Calculations on PdTi2S6 (P-1) (at 600 K) with r²SCAN+rVV10 yield a median heat-carrier MFP of 13 nm, a median group velocity of heat-carrying phonons of 2.8 km s⁻¹ and a median relaxation time τ of the heat carriers of 4.2 ps. With DFT-r2SCAN, we obtain for Sc6TeO12 (R-3) (at 600 K) a median heat-carrier MFP of 25 nm, a median group velocity of heat-carrying phonons of 4.4 km s⁻¹ and a median relaxation time τ of the heat carriers of 4.5 ps. With r²SCAN+rVV10, we obtain for Bi2Ca2Ba (P-3m1) (at T = 300 K) a median heat-carrier MFP of 37 nm, a median group velocity of heat-carrying phonons of 1.5 km s⁻¹ and a median relaxation time τ of the heat carriers of 22 ps. Calculations on ReSm2O5 (P4/n) (at T = 300 K) with DFT-r2SCAN yield a median heat-carrier MFP of 40 nm, a median group velocity of heat-carrying phonons of 2.5 km s⁻¹ and a median relaxation time τ of the heat carriers of 15 ps. With r²SCAN+rVV10, we obtain for MnKAs (P4/nmm) (at T = 300 K) a median heat-carrier MFP of 23 nm, a median group velocity of heat-carrying phonons of 2.2 km s⁻¹ and a median relaxation time τ of the heat carriers of 10 ps. Calculations on MoWTe2S2 (P-6m2) (at T = 300 K) with r²SCAN+rVV10 yield a median heat-carrier MFP of 180 nm, a median group velocity of heat-carrying phonons of 2.5 km s⁻¹ and a median relaxation time τ of the heat carriers of 50 ps. Calculations on MgAg2P2S6 (C2/c) (at T = 300 K) with r²SCAN+rVV10 yield a median heat-carrier MFP of 24 nm, a median group velocity of heat-carrying phonons of 2.1 km s⁻¹ and a median relaxation time τ of the heat carriers of 10 ps. Calculations on Bi2MgMnO6 (R3) (at 300 K) with r²SCAN+U yield a median heat-carrier MFP of 60 nm, a median group velocity of heat-carrying phonons of 2.6 km s⁻¹ and a median relaxation time τ of the heat carriers of 21 ps. With r²SCAN+rVV10, we obtain for Ca3Cu2O4Br2 (I4/mmm) (at 300 K) a median heat-carrier MFP of 6.8 nm, a median group velocity of heat-carrying phonons of 2.7 km s⁻¹ and a median relaxation time τ of the heat carriers of 3.1 ps. With r²SCAN+rVV10, we obtain for ordered Mg0.5Zn0.5Se (P3m1) (at T = 300 K) a median heat-carrier MFP of 74 nm, a median group velocity of heat-carrying phonons of 2.0 km s⁻¹ and a median relaxation time τ of the heat carriers of 37 ps. With DFT-r2SCAN, we obtain for CaPdSeO6 (P312) (at 300 K) a median heat-carrier MFP of 43 nm, a median group velocity of heat-carrying phonons of 3.4 km s⁻¹ and a median relaxation time τ of the heat carriers of 13 ps. With r²SCAN+rVV10, we obtain for α-TiNI (at T = 300 K) a median heat-carrier MFP of 29 nm, a median group velocity of heat-carrying phonons of 2.8 km s⁻¹ and a median relaxation time τ of the heat carriers of 14 ps. With DFT-r2SCAN, we obtain for Sr3Si2B6O16 (P-1) (at 300 K) a median heat-carrier MFP of 32 nm, a median group velocity of heat-carrying phonons of 3.4 km s⁻¹ and a median relaxation time τ of the heat carriers of 8.7 ps. Calculations on Cr2MnAg2S6 (C2/m) (at T = 300 K) with DFT-r2SCAN yield a median heat-carrier MFP of 17 nm, a median group velocity of heat-carrying phonons of 2.9 km s⁻¹ and a median relaxation time τ of the heat carriers of 5.8 ps. Calculations on Ca2KRbSb2 (P4mm) (at T = 300 K) with r²SCAN+rVV10 yield a median heat-carrier MFP of 13 nm, a median group velocity of heat-carrying phonons of 1.8 km s⁻¹ and a median relaxation time τ of the heat carriers of 7.1 ps. With DFT-r2SCAN, we obtain for Au3BiO6 (C2/m) (at T = 600 K) a median heat-carrier MFP of 5.5 nm, a median group velocity of heat-carrying phonons of 2.2 km s⁻¹ and a median relaxation time τ of the heat carriers of 2.7 ps. With DFT-r2SCAN, we obtain for Zr3O3N2 (Cm) (at T = 600 K) a median heat-carrier MFP of 39 nm, a median group velocity of heat-carrying phonons of 3.7 km s⁻¹ and a median relaxation time τ of the heat carriers of 8.7 ps. With r²SCAN+rVV10, we obtain for ordered CdSe0.5S0.5 (I-42d) (at T = 300 K) a median heat-carrier MFP of 160 nm, a median group velocity of heat-carrying phonons of 1.9 km s⁻¹ and a median relaxation time τ of the heat carriers of 81 ps. With DFT-r2SCAN, we obtain for Cu2FeSn3S8 (R-3m) (at 300 K) a median heat-carrier MFP of 59 nm, a median group velocity of heat-carrying phonons of 2.6 km s⁻¹ and a median relaxation time τ of the heat carriers of 20 ps. With r²SCAN+rVV10, we obtain for YBa2Se3 (C2/m) (at T = 300 K) a median heat-carrier MFP of 48 nm, a median group velocity of heat-carrying phonons of 2.0 km s⁻¹ and a median relaxation time τ of the heat carriers of 18 ps. Calculations on V2PtBaO8 (P-3) (at T = 300 K) with DFT-r2SCAN yield a median heat-carrier MFP of 14 nm, a median group velocity of heat-carrying phonons of 2.1 km s⁻¹ and a median relaxation time τ of the heat carriers of 6.3 ps. With r²SCAN+U, we obtain for NiMgGe2O6 (C2/c) (at T = 300 K) a median heat-carrier MFP of 55 nm, a median group velocity of heat-carrying phonons of 3.2 km s⁻¹ and a median relaxation time τ of the heat carriers of 15 ps. With r²SCAN+rVV10, we obtain for SnGe2As3 (C2/m) (at T = 300 K) a median heat-carrier MFP of 86 nm, a median group velocity of heat-carrying phonons of 1.9 km s⁻¹ and a median relaxation time τ of the heat carriers of 44 ps. With DFT-r2SCAN, we obtain for Zr3N4 (Fd-3m) (at 600 K) a median heat-carrier MFP of 28 nm, a median group velocity of heat-carrying phonons of 3.9 km s⁻¹ and a median relaxation time τ of the heat carriers of 8.2 ps. Calculations on CuLaO3 (Pbcm) (at T = 300 K) with DFT-r2SCAN yield a median heat-carrier MFP of 81 nm, a median group velocity of heat-carrying phonons of 2.7 km s⁻¹ and a median relaxation time τ of the heat carriers of 23 ps. With DFT-r2SCAN, we obtain for Cu6SnWSe8 (F-43m) (at 600 K) a median heat-carrier MFP of 94 nm, a median group velocity of heat-carrying phonons of 1.6 km s⁻¹ and a median relaxation time τ of the heat carriers of 48 ps. With r²SCAN+rVV10, we obtain for AlSe (C2/m) (at T = 600 K) a median heat-carrier MFP of 19 nm, a median group velocity of heat-carrying phonons of 2.0 km s⁻¹ and a median relaxation time τ of the heat carriers of 8.4 ps. Calculations on LuCsS2 (P6_3/mmc) (at T = 300 K) with r²SCAN+rVV10 yield a median heat-carrier MFP of 27 nm, a median group velocity of heat-carrying phonons of 2.0 km s⁻¹ and a median relaxation time τ of the heat carriers of 15 ps. Calculations on Pd6DyNaO8 (Pm-3) (at T = 300 K) with DFT-r2SCAN yield a median heat-carrier MFP of 67 nm, a median group velocity of heat-carrying phonons of 2.7 km s⁻¹ and a median relaxation time τ of the heat carriers of 23 ps. With r²SCAN+rVV10, we obtain for Sn2MgK2S6 (C2/m) (at T = 600 K) a median heat-carrier MFP of 9.5 nm, a median group velocity of heat-carrying phonons of 2.7 km s⁻¹ and a median relaxation time τ of the heat carriers of 3.3 ps. With DFT-r2SCAN, we obtain for CrGaS3 (Pnma) (at T = 300 K) a median heat-carrier MFP of 120 nm, a median group velocity of heat-carrying phonons of 2.5 km s⁻¹ and a median relaxation time τ of the heat carriers of 45 ps. With r²SCAN+rVV10, we obtain for ScPSe2S2 (P-1) (at 600 K) a median heat-carrier MFP of 14 nm, a median group velocity of heat-carrying phonons of 2.0 km s⁻¹ and a median relaxation time τ of the heat carriers of 5.9 ps.